Calculated properties

At the r2SCAN+rVV10 with HSE06 band edges level, Bi₂Te₃(0001) on a Bi₂O₂Te(103) substrate shows a valence offset (film less substrate) of -0.677 eV and a conduction offset (film less substrate) of -0.617 eV.

According to r2SCAN+rVV10 with HSE06 band edges, CaZn₂P₂(0001) on a WS₂(0001) substrate has a valence offset (film less substrate) of 0.68 eV and a conduction offset (film less substrate) of 0.67 eV.

At the r2SCAN+rVV10 with HSE06 band edges level, Y₂MoO₆(010) on a GdNbO₄(010) substrate (remark: 4f levels left out) shows a valence offset (film less substrate) of 0.29 eV and a conduction offset (film less substrate) of -1.56 eV.

At the r2SCAN+rVV10 with HSE06 band edges level, ferroelectric orthorhombic HfO₂(110) on a VFeSb(110) substrate shows a valence offset (film less substrate) of -3.40 eV and a conduction offset (film less substrate) of 1.20 eV.